Simulation summary

We ran r²SCAN+rVV10 on ZrTeS4 (Pmn21) and found that its Zr–S nearest-neighbor distance is 2.58 Å and its Te–S nearest-neighbor distance is 2.62 Å. We ran r2SCAN meta-GGA on Sr2Au6Ga (Fm-3m) and found that its Au–Ga nearest-neighbor distance is 2.58 Å and its Sr–Au nearest-neighbor distance is 3.30 Å. When NaTl (Cmcm) is calculated with r2SCAN meta-GGA, the closest Tl–Tl contact distance is 3.05 Å and the Na–Tl nearest-neighbor distance is 3.15 Å. We ran r2SCAN meta-GGA on PtZn2Ga8 (C2/m) and found that its Pt–Ga nearest-neighbor distance is 2.55 Å, its Zn–Ga nearest-neighbor distance is 2.55 Å and its closest Ga–Ga contact distance is 2.62 Å. When Zr4ZnIn (C2/m) is calculated with r2SCAN meta-GGA, the Zr–Zn nearest-neighbor distance is 2.95 Å and the Zr–In nearest-neighbor distance is 3.04 Å. When Cu2ZrGa (Fm-3m) is calculated with r2SCAN meta-GGA, the Cu–Ga nearest-neighbor distance is 2.68 Å and the Cu–Zr nearest-neighbor distance is 2.68 Å. When CsCu2TaSe4 (Ama2) is calculated with r²SCAN+rVV10, the Ta–Se nearest-neighbor distance is 2.40 Å, the Cu–Se nearest-neighbor distance is 2.43 Å and the Cs–Se nearest-neighbor distance is 3.61 Å. We ran r2SCAN meta-GGA on DyCo2Ge2 (I4/mmm) and found that its Co–Ge nearest-neighbor distance is 2.32 Å and its Dy–Ge nearest-neighbor distance is 3.10 Å. We ran r²SCAN+rVV10 on La5GeBi2 (Pbam) and found that its La–Ge nearest-neighbor distance is 2.95 Å and its La–Bi nearest-neighbor distance is 3.37 Å. We ran r2SCAN meta-GGA on Yb5Ag3 (I4/mcm) and found that its closest Ag–Ag contact distance is 2.81 Å and its Yb–Ag nearest-neighbor distance is 3.05 Å. When Li4FeCrO6 (P1) is calculated with r²SCAN+U, the Cr–O nearest-neighbor distance is 1.80 Å, the Fe–O nearest-neighbor distance is 1.84 Å and the Li–O nearest-neighbor distance is 1.99 Å. When Sr3Pt2Sn2 (Pbcm) is calculated with r2SCAN meta-GGA, the Pt–Sn nearest-neighbor distance is 2.74 Å, the Sr–Pt nearest-neighbor distance is 3.10 Å and the Sr–Sn nearest-neighbor distance is 3.26 Å. We ran r²SCAN+rVV10 on Rb3TaTe4 (I-43m) and found that its Ta–Te nearest-neighbor distance is 2.63 Å and its Rb–Te nearest-neighbor distance is 3.57 Å. When Y2IrAs (Amm2) is calculated with r2SCAN meta-GGA, the Ir–As nearest-neighbor distance is 2.81 Å and the Y–Ir nearest-neighbor distance is 2.87 Å. We ran r²SCAN+rVV10 on CsCd2NpBr8 (P-3) and found that its Cd–Br nearest-neighbor distance is 2.52 Å, its Np–Br nearest-neighbor distance is 2.89 Å and its Cs–Br nearest-neighbor distance is 3.99 Å. We ran r²SCAN+rVV10 on RbMg2In2Cl7 (C2/m) and found that its Mg–Cl nearest-neighbor distance is 2.45 Å, its In–Cl nearest-neighbor distance is 3.02 Å and its Rb–Cl nearest-neighbor distance is 3.48 Å. When Sm4Co3Ga16 (P4/mmm) is calculated with r2SCAN meta-GGA, the Co–Ga nearest-neighbor distance is 2.39 Å, the closest Ga–Ga contact distance is 2.52 Å and the Sm–Ga nearest-neighbor distance is 3.01 Å. We ran r2SCAN meta-GGA on Y2Ta2C3 (C2/m) and found that its Ta–C nearest-neighbor distance is 2.14 Å and its Y–C nearest-neighbor distance is 2.51 Å. We ran r2SCAN meta-GGA on Sr5Co (Pnma) and found that its Sr–Co nearest-neighbor distance is 3.19 Å. We ran r2SCAN meta-GGA on K2BaYF8 (I-4m2) and found that its Y–F nearest-neighbor distance is 2.29 Å, its Ba–F nearest-neighbor distance is 2.65 Å and its K–F nearest-neighbor distance is 2.68 Å. When HfWGa (Pmmn) is calculated with r2SCAN meta-GGA, the W–Ga nearest-neighbor distance is 2.66 Å and the Hf–Ga nearest-neighbor distance is 2.77 Å. We ran r²SCAN+rVV10 on FeNb4V3Se20 (Pm) and found that its closest Se–Se contact distance is 2.36 Å, its Fe–Se nearest-neighbor distance is 2.42 Å, its V–Se nearest-neighbor distance is 2.43 Å and its Nb–Se nearest-neighbor distance is 2.63 Å. We ran r²SCAN+rVV10 on C12H16INO2S (P21) and found that its C–H nearest-neighbor distance is 1.08 Å, its closest C–C contact distance is 1.39 Å, its O–S nearest-neighbor distance is 1.44 Å, its C–N nearest-neighbor distance is 1.48 Å and its C–I nearest-neighbor distance is 2.17 Å. We ran r²SCAN+rVV10 on Cs4AtBr3 (Cmmm) and found that its Cs–Br nearest-neighbor distance is 3.57 Å and its Cs–At nearest-neighbor distance is 3.81 Å. When Mg6Ir (Cmcm) is calculated with r2SCAN meta-GGA, the Mg–Ir nearest-neighbor distance is 2.68 Å. We ran r²SCAN+rVV10 on C2H8Cl2CuN4 (C2/c) and found that its N–H nearest-neighbor distance is 1.03 Å, its C–H nearest-neighbor distance is 1.09 Å, its closest N–N contact distance is 1.14 Å, its Cu–N nearest-neighbor distance is 1.99 Å and its Cu–Cl nearest-neighbor distance is 2.25 Å. We ran r²SCAN+rVV10 on GaAl2Sb3 (Cc) and found that its Ga–Sb nearest-neighbor distance is 2.65 Å and its Al–Sb nearest-neighbor distance is 2.66 Å. We ran r2SCAN meta-GGA on Ni5SiSb (P4/mmm) and found that its closest Ni–Ni contact distance is 2.41 Å, its Ni–Si nearest-neighbor distance is 2.41 Å and its Ni–Sb nearest-neighbor distance is 2.55 Å. When LiZn2V3O8 (C2/c) is calculated with r²SCAN+U, the V–O nearest-neighbor distance is 1.87 Å, the Zn–O nearest-neighbor distance is 1.93 Å and the Li–O nearest-neighbor distance is 2.06 Å. When Cs4Pr6C2I13 (I41/amd) is calculated with r²SCAN+rVV10, the closest C–C contact distance is 1.39 Å, the Pr–C nearest-neighbor distance is 2.30 Å, the Pr–I nearest-neighbor distance is 3.13 Å and the Cs–I nearest-neighbor distance is 3.96 Å. We ran r2SCAN meta-GGA on BiAm3Ru4O14 (R-3m) and found that its Ru–O nearest-neighbor distance is 1.99 Å, its Am–O nearest-neighbor distance is 2.22 Å and its Bi–O nearest-neighbor distance is 2.26 Å. When Y2GeTe (R3m) is calculated with r²SCAN+rVV10, the Y–Ge nearest-neighbor distance is 2.87 Å and the Y–Te nearest-neighbor distance is 3.17 Å.